Computed values

compound; symmetry; system; theory; remark; result
monoclinic Sc2Se2S; C2/m, monoclinic; (10-1)-oriented surface, outermost layer Sc2Se2S, subsurface Sc2Se2S; DFT-r2SCAN; -; half the trace of the surface stress tensor (tensile positive) 1.1 N/m
tetragonal CoPt3Al12; P4/mmm, tetragonal; -; EAM (force field); without LO-TO splitting; highest Γ-point phonon frequency 310 cm⁻¹
cubic Rb4Ta3NbO12; Im-3m, cubic; -; r2SCAN+D3(BJ); -; "lowest optical-branch frequency at the BZ center (negative for an imaginary mode) -165.6 cm⁻¹; orientationally averaged electronic relative permittivity ε_r,∞ 5.351; directionally averaged long-wavelength refractive index 2.313; optical birefringence (extraordinary minus ordinary) 0.000"
triclinic C2H2AgN3; P-1, triclinic; -; r2SCAN+rVV10 shifted to the HSE06 gap; -; "long-wavelength index of refraction 1.80; electronic contribution to the dielectric constant 3.23; refractive index at a wavelength of 589 nm 1.83; optical anisotropy Δn in the long-wavelength limit 0.262; birefringence at a wavelength of 589 nm 0.276; Abbe value 36"
SrMgSbF; P4/nmm; Sb vacancy, in the growth that favours it most; r2SCAN with HSE06 band edges; -; ΔH_f (E_F = E_VBM + E_g/2) 1.01 eV
orthorhombic Mg2Zn; Pnma, orthorhombic; -; DFT-r2SCAN; -; "imaginary part of the dielectric constant due to interband transitions at 3 eV 5.2; imaginary part of the dielectric constant due to interband transitions at 5 eV 1.0"
monoclinic KMgMnCl5; C2/c, monoclinic; -; r2SCAN+U+rVV10; -; "energy above the hull (EAH) 52 meV atom⁻¹; crystallographic density D_x 2.37 g/cm^3"
monoclinic Mg8RhAg2; C2/m, monoclinic; -; DFT-r2SCAN; -; "reflectance at 450 nm 70 %; reflectance at 550 nm 71 %; reflectance at 633 nm 65 %; reflectance at 650 nm 64 %"